First-principles data

[r2SCAN] LuO(OH) (P21/m): unit-cell volume = 82.64 Å³, number of formula units Z = 2
[MACE-MPA-0 (machine-learned potential)] C₆Mo₃NbTaZr (Pm): unit-cell volume = 133.9 Å³, number of atoms in the cell = 12
[r2SCAN] AgGaAl4S8 (P-42m): unit-cell volume = 303.9 Å³, number of formula units Z = 1, volume per atom = 21.71 Å³
[GFN1-xTB (tight binding)] TiMoS₄ (titanium molybdenum sulfide) (Pm): unit-cell volume = 104.5 Å³, number of formula units Z = 1
[PBEsol] CsCu5Se3 (Pmma): unit-cell volume = 357.3 Å³, number of formula units Z = 2
[r²SCAN+U] Mg₂FeOsO₆ (magnesium iron osmium oxide) (R3): unit-cell volume (hexagonal axes, 30 atoms) = 309.9 Å³
[PET-OMat-S+D3(BJ) (machine-learned potential)] IInTe (P-1): unit-cell volume = 228.2 Å³, number of formula units Z = 2
[WC] titanium monosulfide (P6₃/mmc): unit-cell volume (4 atoms) = 58.01 Å³, volume per atom = 14.50 Å³
[N12] Al₃Ga₂N₄P₂Sc (Cm): unit-cell volume = 334.2 Å³, number of formula units Z = 2
[MEAM (force field)] MnFe₄Ni₁₅ intermetallic (P4/mmm): unit-cell volume = 224.8 Å³, number of atoms in the cell = 20, volume per atom = 11.24 Å³
[r2SCAN] Ba₂Au₄InSi₃ (barium gold indium silicide) (P-4m2): unit-cell volume (10 atoms) = 224.4 Å³
[r²SCAN+rVV10] Cs₃YSc₂Se₆ (cesium yttrium scandium selenide) (C2/m): unit-cell volume = 715.2 Å³, number of formula units Z = 2